GdRhIn in P-62m; r²SCAN; unit cell volume 193.0 Å³; number of atoms in the cell 9
Li₂VS₂ in P-3m1; r²SCAN+rVV10; unit cell volume (Z = 1) 75.85 Å³; volume per atom 15.17 Å³